Calculations on K$_2$MgBr$_3$F (Immm) with r²SCAN+rVV10 yield a m$_e$* along b of 0.32 m₀, a c-axis electron effective mass of 0.33 m₀ and a conduction-band effective mass along a of 0.47 m₀.